According to DFT-PBEsol, Sr2NiO3F (P4/nmm) has a polycrystalline transverse sound velocity of 3.145 km s⁻¹ and an elastic-constant Debye temperature TD of 444.2 K.
At the SevenNet-0 (machine-learned potential) level, tetragonal intermetallic PdPt5Sn2 (I4/mmm) shows a polycrystalline transverse sound velocity of 1.314 km s⁻¹ and an elastic-constant Debye temperature TD of 173.7 K.
At the DFT-PBEsol level, TiVCo2Bi2 (P-4m2) shows a polycrystalline transverse sound velocity of 2.144 km s⁻¹ and an elastic-constant Debye temperature TD of 277.1 K.
According to DFT-PBEsol, Ga3AlB3N7 (R3m) has a polycrystalline transverse sound velocity of 4.870 km s⁻¹ and an elastic-constant Debye temperature TD of 781.5 K.